Calculated properties

FeO6TaZr in P42nm by r²SCAN+U -> Ta–O nearest-neighbor distance 1.97 Å, Fe–O nearest-neighbor distance 2.03 Å, Zr–O nearest-neighbor distance 2.08 Å
PdPt8Rh4 in C2/m by DFT (r2SCAN) -> Rh–Pt nearest-neighbor distance 2.72 Å, Pt–Pt nearest-neighbor distance 2.75 Å, Pd–Pt nearest-neighbor distance 2.76 Å
Al5Co4Cr in P4/mmm by DFT (r2SCAN) -> Co–Al nearest-neighbor distance 2.45 Å, Cr–Al nearest-neighbor distance 2.73 Å
AuCoSe4 in P2/m by DFT (r2SCAN) -> Co–Se nearest-neighbor distance 2.39 Å, Au–Se nearest-neighbor distance 2.50 Å